{"compound": "Nb15PtC8", "space_group": "Cm", "method": "DFT (r2SCAN)", "magnetic moment [μB/formula unit]": 0.00}
{"compound": "NiCoAc2O6", "space_group": "R-3", "method": "r2SCAN+U", "net moment per formula unit [μB]": 3.0}
{"compound": "Pd2PtTl3", "space_group": "Cccm", "method": "DFT (r2SCAN)", "magnetic moment per formula unit [μB]": 0.00}
{"compound": "HgNiF5", "space_group": "Immm", "method": "r2SCAN+U", "total magnetic moment [μB per formula unit]": 1.00}
{"compound": "MnFe2N3", "space_group": "Cmc2_1", "method": "DFT (r2SCAN)", "total magnetic moment per formula unit [μB]": 0.00}
{"compound": "Mn3Co4CdO12", "space_group": "Im-3", "method": "DFT (r2SCAN)", "remark": "another spin order may be lower", "total magnetic moment per formula unit [μB]": 19.0}
{"compound": "Y6C3S2", "space_group": "C2/m", "method": "DFT (r2SCAN)", "magnetic moment [μB/formula unit]": 0.81}
{"compound": "LaPTe", "space_group": "P2_1/m", "method": "DFT (r2SCAN)", "total magnetic moment [μB/formula unit]": 0.00}
{"compound": "BiCrF6", "space_group": "R-3", "method": "TM", "magnetic moment per formula unit [μB]": 3.00}
{"compound": "Sr2InVO5", "space_group": "Ima2", "method": "PBE+U", "remark": "another spin order may be lower", "total magnetic moment [μB/formula unit]": 2.00}
{"compound": "Cu2TiTe3", "space_group": "C2/m", "method": "rev-vdW-DF2", "total spin moment [μB/formula unit]": 0.00}
{"compound": "As2Te3 (diarsenic tritelluride)", "space_group": "Cc", "method": "rev-vdW-DF2", "total magnetic moment [μB per formula unit]": 0.00}
{"compound": "MgCuAl", "space_group": "Cmcm", "method": "DFT (r2SCAN)", "total spin moment [μB/formula unit]": 0.00}
{"compound": "LuSbTe", "space_group": "P4/nmm", "method": "DFT (PBEsol)", "total magnetic moment [μB per formula unit]": 0.00}
{"compound": "PdScTe3", "space_group": "Cm", "method": "r2SCAN+rVV10", "total spin moment [μB per formula unit]": 0.00}
{"compound": "Mg2PI", "space_group": "R-3m", "method": "DFT (r2SCAN)", "total magnetic moment [μB/formula unit]": 0.00}
{"compound": "W3CoB", "space_group": "Cmcm", "method": "DFT (r2SCAN)", "magnetic moment [μB per formula unit]": 1.88}
{"compound": "Y3Pd5", "space_group": "P-62m", "method": "r2SCAN+rVV10", "total spin moment [μB per formula unit]": 0.00}
{"compound": "La2USe5", "space_group": "Pnma", "method": "r2SCAN+rVV10", "total magnetic moment [μB/formula unit]": 0.00}
{"compound": "Pt3RhSe4I2F2", "space_group": "P1", "method": "rev-vdW-DF2", "total magnetic moment per formula unit [μB]": 0.00}
{"compound": "Co3Pd3Ni2", "space_group": "Pmm2", "method": "DFT (PBEsol)", "remark": "another spin order may be lower", "magnetic moment per formula unit [μB]": 7.70}
{"compound": "Rb2CuF5", "space_group": "P4/mmm", "method": "DFT (r2SCAN)", "net moment per formula unit [μB]": 0.00}
{"compound": "CsTlTi2O5", "space_group": "P21/c", "method": "DFT (r2SCAN)", "magnetic moment [μB/formula unit]": 0.00}
{"compound": "Hf4CN3", "space_group": "P6_3/mmc", "method": "DFT (r2SCAN)", "total magnetic moment [μB per formula unit]": 0.00}